Computed values

PBEsol run on TiV2C2, (11-20) film, about 7 Å thick (on the ordered crystal's own axes), with Zr for the outermost Ti finished: work function = 3.44 eV
r2SCAN+rVV10 with HSE06 band edges run on Ba2GaGeN (P2_1/m), Er incorporated on the Ba sublattice (Er_Ba), lattice site 2e (0.2, 0.25, 0.96), growth environment where the defect forms most readily finished: defect formation energy ΔHD,q (q = +1, EF = EV) = 1.03 eV, defect formation energy ΔHD,q (q = 0, EF = EV) = 1.40 eV
r2SCAN run on CHfTi2 (Cmmm) finished: magnetic moment = 0.00 μB per atom
r2SCAN run on La2PtAl (Amm2) finished: electron occupation of the 5d subshell per lanthanum atom = 2.1, occupied La 5d band centre relative to EF = -1.76 eV, electron occupation of the 4f subshell per lanthanum atom = 0.1, occupied La 4f band centre relative to EF = -1.56 eV, electron occupation of the 5d subshell per platinum atom = 8.9, occupied Pt 5d band centre relative to EF = -3.48 eV